DFT results

PET-OMat-S (machine-learned potential) gives CuAu-ordered Ga2SbAs (P-4m2) a unit cell volume of 107.5 Å³ and a number of atoms in the cell of 4. r2SCAN meta-GGA gives H5 Na1 Rb4 (#166) a unit cell volume (hexagonal axes) of 725.0 Å³ and a number of formula units Z of 3. r2SCAN meta-GGA predicts that Cd1 Hg2 Se2 Te1 (#36) has a unit cell volume of 751.0 Å³, a number of atoms in the cell of 24 and a volume per atom of 31.29 Å³. r²SCANh predicts that orthorhombic SrPbO3 has a unit cell volume (20 atoms) of 291.2 Å³. RPBE gives Nb2Ru3 (R-3m) a unit cell volume (hexagonal axes) of 237.5 Å³ and a number of formula units Z of 3. GGA-PBEsol gives PtCrO2 (R-3m) (remark: not the ground state) a unit cell volume (hexagonal axes, 12 atoms) of 131.9 Å³. MACE-MPA-0 (machine-learned potential) predicts that Fe4 Pd5 (#139) has a unit cell volume of 255.4 Å³ and a number of formula units Z of 2. r2SCAN meta-GGA predicts that Cl9 K1 (#65) has a unit cell volume (Z = 2) of 742.0 Å³. r2SCAN meta-GGA gives B2 C1 Dy1 (#135) a unit cell volume of 343.0 Å³ and a number of formula units Z of 8. r2SCAN meta-GGA predicts that Al1 Ge3 Y1 Zr3 (#25) has a unit cell volume (8 atoms) of 159.8 Å³. EAM (force field) gives Fe2Pt3Ni3 (P4mm) a unit cell volume (Z = 1) of 97.66 Å³. r2SCAN meta-GGA gives N8 Pt2 Ti9 (#166) a unit cell volume (hexagonal axes, 57 atoms) of 597.4 Å³ and a volume per atom of 10.48 Å³.